First-principles data

Formula, Space group, Theory, Result
ScPSe₃, "R-3, #148", r2SCAN+rVV10, unit-cell volume (hexagonal axes) 713.7 Å³; number of formula units Z 6
RbHTeO3, P1, r²SCAN, unit-cell volume (Z = 1) 109.6 Å³
Ni₂HfSi₂, "I4/mmm, #139", PET-OMat-S (machine-learned potential), unit-cell volume (Z = 2) 135.3 Å³
RuSi₂, "Fm-3m, #225", PET-OMat-S (machine-learned potential), unit-cell volume 183.1 Å³; number of formula units Z 4
PtCd2Ag2, Cm, r²SCAN, unit-cell volume 177.3 Å³; number of atoms in the cell 10
SiC, "R3m, #160", MACE-MPA-0 (machine-learned potential), "unit-cell volume (hexagonal axes, 24 atoms) 256.6 Å³; volume per atom 10.69 Å³"
MnRb₂Cl₅Br, "I4mm, #107", MACE-MPA-0 (machine-learned potential), unit-cell volume (18 atoms) 531.9 Å³
AgFe₄, "Fmmm, #69", r²SCAN, unit-cell volume 261.2 Å³; number of atoms in the cell 20
MgO, "P4₂/mnm, #136", r²SCAN, unit-cell volume (8 atoms) 98.76 Å³
ZnCaGe₂O₆, "R-3, #148", MACE-MPA-0 (machine-learned potential), unit-cell volume (hexagonal axes) 384.2 Å³; number of atoms in the cell 30
AuBiS₂, "R-3m, #166", r2SCAN+rVV10, "unit-cell volume (hexagonal axes, Z = 3) 335.9 Å³; volume per atom 27.99 Å³"
NaScW2O8, P-3m1, LDA, unit-cell volume (Z = 1) 177.2 Å³; volume per atom 14.77 Å³
Zr2GaP, R-3m, r²SCAN, unit-cell volume (hexagonal axes) 232.7 Å³; number of atoms in the cell 12
Ta3VGa4, Cm, HSE06, unit-cell volume 253.5 Å³; number of atoms in the cell 16
NiLuAs, "Cmcm, #63", PBE, unit-cell volume 208.3 Å³; number of atoms in the cell 12
Zr5Mn, Cmmm, r²SCAN, unit-cell volume (Z = 2) 252.8 Å³; volume per atom 21.07 Å³